1. C₂₄H₂₈N₂O₄ [C2/c], external pressure of 2 GPa: vdW-DF-cx computed smallest direct gap 1.488 eV
2. intermetallic Sr₃In₂Sn₂ [Immm]: DFT-r2SCAN resistivity times mean free path along worst axis 263 ×10⁻¹⁶ Ω m²
3. sodium copper selenide (NaCuSe) [P4/nmm]: DFT-r2SCAN electron Frohlich coupling 0.625, electron polaron binding 14 meV, electron polaron mass 0.13 m_e, hole Frohlich coupling 1.59, hole polaron binding 35 meV, hole polaron mass 0.96 m_e
4. intermetallic CaScInGa [P4mm]: DFT-r2SCAN states at the Fermi level 0.49 per eV per atom
5. NaLaScSbO₆ [Pc]: DFT-r2SCAN energy above hull 3 meV/atom, cohesive energy 5.69 eV/atom, density 5.60 g/cm³, formation energy with spin-orbit coupling -2.822 eV/atom
6. Cu₄S₂Cl₅ [P-1]: DFT-r2SCAN volume 22.8 Å³/atom
7. gadolinium ruthenium oxide (Gd₅Ru₂O₁₂) [C2/m]: DFT-r2SCAN computed band gap 1.20 eV
8. intermetallic CoPd₄Pt₄ [I4/mmm]: DFT-r2SCAN (remark: metallic, and in good metals electrons carry most of the heat) bulk over shear modulus 2.82, longitudinal sound speed 4.50 km/s, transverse sound speed 2.21 km/s, mean sound speed 2.48 km/s, Debye temperature 300 K, minimum lattice thermal conductivity 0.82 W/(m K)
9. Na₂BeB₂O₅ [C2/c], Hᵢ defect, growth conditions giving the lowest defect formation energy: r2SCAN with HSE06 band edges formation energy with Fermi level in mid gap 1.65 eV
10. zinc-blende SiC, Cu_{C} defect: r2SCAN with HSE06 band edges (remark: further charges may be stable) transition level above valence band (+3/+2) 1.03 eV, transition level below conduction band (+3/+2) 1.20 eV, transition level above valence band (+2/+1) 1.45 eV, transition level below conduction band (+2/+1) 0.78 eV, transition level above valence band (+1/0) 1.83 eV, transition level below conduction band (+1/0) 0.40 eV
11. stannite Cu₂CdSnS₄ [I-42m]: rev-vdW-DF2 computed gap between filled and empty levels 0.033 eV
12. Ca₄BiAsO [I4mm]: r2SCAN with spin–orbit coupling undoped conductivity over relaxation time (a, 600 K) 0.00017 ×10¹⁸ per Ω m s, undoped conductivity over relaxation time (a, 900 K) 0.0093 ×10¹⁸ per Ω m s, undoped conductivity over relaxation time (c, 600 K) 2.6e-05 ×10¹⁸ per Ω m s, undoped conductivity over relaxation time (c, 900 K) 0.0014 ×10¹⁸ per Ω m s